Computed values

| compound | symmetry | case | functional | remark | result |
|---|---|---|---|---|---|
| NbRuIrMo | Pmmm | on the lattice of NbRuIrCo | vdW-DF-C09 | - | calculated band gap 0.00 eV |
| orthorhombic BaZnF4(110)/monoclinic Nb2O5(100) junction | - | - | r²SCAN+rVV10 with HSE06 band edges | - | band offset VBM(BaZnF4) − VBM(Nb2O5) -1.01 eV; band offset CBM(BaZnF4) − CBM(Nb2O5) 2.05 eV |
| NaPuSnCl6 | P-31c | - | r²SCAN+rVV10 | - | effective mass of electrons 27.00 m0 |
| Mn2CuGa | P4/mmm | - | r²SCAN, by a search for non-collinear orders | - | M_tot (noncollinear) 0.00 μB per formula unit |
| SrMnO4 | P2_1/c | - | HSE06 hybrid DFT | - | calculated smallest direct gap 1.76 eV |
| Mg2Al4Si5O18 | Cccm | neutral vacant Mg site (VMg), μ_Mg at the Mg-rich limit | r2SCAN meta-GGA | - | formation enthalpy 10.51 eV |
| RbNa5Be8O11 | P-1 | - | r2SCAN meta-GGA | - | shear modulus 40.2 GPa; elastic modulus (E) 102 GPa; Poisson's ratio 0.27; density 2.77 g/cm^3; bulk modulus B 66.2 GPa; universal elastic anisotropy (AU) 2.2 |
| ordered In0.25Ga0.75P0.75As0.25 | Amm2 | B on the Ga site (BGa) (next to 1 As and 3 P), sublattice concentration 1/12 | rev-vdW-DF2 | doubtful: it includes the strain energy of another functional's geometry | substitutional energy 1.35 eV |